Simulation summary

Q: What does r2SCAN shifted to the HSE06 gap give for InTaO3 (space group C2/m)?
A: The computed energy difference ΔE (absorption onset minus band gap) is 0.21 eV, the direct absorption edge (α = 10 μm⁻¹) is 3.06 eV, the α at 589 nm (direct transitions only) is 0.00 per μm and the ideal solar cell efficiency η (thickness L = 0.5 μm, direct absorption) is 9.6 %.

Task: estimate the r2SCAN+rVV10 shifted to the HSE06 gap result for CI12Zr6 (space group R-3, rhombohedral).
Answer: computed energy difference ΔE (absorption onset minus band gap) 0.12 eV, direct absorption edge (α = 10 μm⁻¹) 1.44 eV, α at 589 nm (direct transitions only) 11 per μm and ideal solar cell efficiency η (thickness L = 0.5 μm, direct absorption) 18.3 %

Q: What does r2SCAN+rVV10 shifted to the HSE06 gap give for Br2CdGa2I2 (space group C2/m, monoclinic)?
A: The computed energy difference ΔE (absorption onset minus band gap) is 0.32 eV, the direct absorption edge (α = 10 μm⁻¹) is 3.19 eV, the α at 589 nm (direct transitions only) is 0.00 per μm and the ideal solar cell efficiency η (thickness L = 0.5 μm, direct absorption) is 5.2 %.

Task: estimate the r2SCAN shifted to the HSE06 gap result for AgCaLaS3 (space group Pnma, orthorhombic).
Answer: computed energy difference ΔE (absorption onset minus band gap) 0.20 eV, direct absorption edge (α = 10 μm⁻¹) 3.43 eV, α at 589 nm (direct transitions only) 0.00 per μm and ideal solar cell efficiency η (thickness L = 0.5 μm, direct absorption) 6.6 %

Q: What does r2SCAN+rVV10 shifted to the HSE06 gap give for BiNaSTe (space group R3m, rhombohedral)?
A: The computed energy difference ΔE (absorption onset minus band gap) is 0.12 eV, the direct absorption edge (α = 10 μm⁻¹) is 2.41 eV, the α at 589 nm (direct transitions only) is 0.00 per μm and the ideal solar cell efficiency η (thickness L = 0.5 μm, direct absorption) is 18.5 %.

Q: What does r2SCAN shifted to the HSE06 gap with spin–orbit coupling give for LaHPo (space group P-6m2)?
A: The computed energy difference ΔE (absorption onset minus band gap) is 0.42 eV, the direct absorption edge (α = 10 μm⁻¹) is 2.47 eV, the α at 589 nm (direct transitions only) is 1.9 per μm and the ideal solar cell efficiency η (thickness L = 0.5 μm, direct absorption) is 15.9 %.

Q: What does r2SCAN+rVV10 shifted to the HSE06 gap give for C8H10N4OS2 (space group P21)?
A: The computed energy difference ΔE (absorption onset minus band gap) is 0.52 eV, the direct absorption edge (α = 10 μm⁻¹) is 4.21 eV, the α at 589 nm (direct transitions only) is 0.00 per μm and the ideal solar cell efficiency η (thickness L = 0.5 μm, direct absorption) is 6.1 %.

Q: What does r2SCAN+rVV10 shifted to the HSE06 gap give for As4Sr5 (space group Cmce, orthorhombic)?
A: The computed energy difference ΔE (absorption onset minus band gap) is 0.44 eV, the direct absorption edge (α = 10 μm⁻¹) is 2.70 eV, the α at 589 nm (direct transitions only) is 5.3 per μm and the ideal solar cell efficiency η (thickness L = 0.5 μm, direct absorption) is 20.2 %.

Q: What does r2SCAN+rVV10 shifted to the HSE06 gap give for AgCuK4Sb2 (space group C2/m, monoclinic)?
A: The computed energy difference ΔE (absorption onset minus band gap) is 0.48 eV, the direct absorption edge (α = 10 μm⁻¹) is 2.41 eV, the α at 589 nm (direct transitions only) is 0.45 per μm and the ideal solar cell efficiency η (thickness L = 0.5 μm, direct absorption) is 15.2 %.

Q: What does r2SCAN+U shifted to the HSE06 gap give for Fe4O8Sr (space group P-1, triclinic)?
A: The computed energy difference ΔE (absorption onset minus band gap) is 0.23 eV, the direct absorption edge (α = 10 μm⁻¹) is 2.98 eV, the α at 589 nm (direct transitions only) is 1.3 per μm and the ideal solar cell efficiency η (thickness L = 0.5 μm, direct absorption) is 21.1 %.

Q: What does r2SCAN+rVV10 shifted to the HSE06 gap give for CsO4RbRe (space group I-4, tetragonal)?
A: The computed energy difference ΔE (absorption onset minus band gap) is 0.01 eV, the direct absorption edge (α = 10 μm⁻¹) is 5.58 eV, the α at 589 nm (direct transitions only) is 0.00 per μm and the ideal solar cell efficiency η (thickness L = 0.5 μm, direct absorption) is 6.7 %.

Task: estimate the r2SCAN+rVV10 shifted to the HSE06 gap result for Br5Na2Tl (space group Cmcm, orthorhombic).
Answer: computed energy difference ΔE (absorption onset minus band gap) 0.10 eV, direct absorption edge (α = 10 μm⁻¹) 2.52 eV, α at 589 nm (direct transitions only) 5.5 per μm and ideal solar cell efficiency η (thickness L = 0.5 μm, direct absorption) 27.4 %

Q: What does r2SCAN shifted to the HSE06 gap give for 2H-silver gallium oxide (space group P63/mmc, hexagonal)?
A: The computed energy difference ΔE (absorption onset minus band gap) is 2.02 eV, the direct absorption edge (α = 10 μm⁻¹) is 4.41 eV, the α at 589 nm (direct transitions only) is 0.00 per μm and the ideal solar cell efficiency η (thickness L = 0.5 μm, direct absorption) is 0.1 %.

Q: What does r2SCAN shifted to the HSE06 gap give for CsO8Tl5 (space group C2/m, monoclinic)?
A: The computed energy difference ΔE (absorption onset minus band gap) is 0.36 eV, the direct absorption edge (α = 10 μm⁻¹) is 2.46 eV, the α at 589 nm (direct transitions only) is 5.1 per μm and the ideal solar cell efficiency η (thickness L = 0.5 μm, direct absorption) is 22.6 %.

Q: What does r2SCAN+rVV10 shifted to the HSE06 gap give for Au2CeK2Se4 (space group C2/m, monoclinic)?
A: The computed energy difference ΔE (absorption onset minus band gap) is 0.14 eV, the direct absorption edge (α = 10 μm⁻¹) is 1.67 eV, the α at 589 nm (direct transitions only) is 16 per μm and the ideal solar cell efficiency η (thickness L = 0.5 μm, direct absorption) is 24.5 %.

Q: What does r2SCAN+rVV10 shifted to the HSE06 gap give for Cs2LiSb2Ti (space group Ibam, orthorhombic)?
A: The computed energy difference ΔE (absorption onset minus band gap) is 0.03 eV, the direct absorption edge (α = 10 μm⁻¹) is 2.10 eV and the ideal solar cell efficiency η (thickness L = 0.5 μm, direct absorption) is 28.3 %.